First-principles data

Formula; Space group; Functional; DOS at the Fermi level [per eV per atom]
YCuP2; P4/nmm; DFT-r2SCAN; 0.22
Eu3Pd2Sn2; Pbcm; DFT-r2SCAN; 0.76
FeNi2Ir; P4/mmm; DFT-r2SCAN; 0.53
Mg2In2Sn3; Cmmm; DFT-r2SCAN; 0.43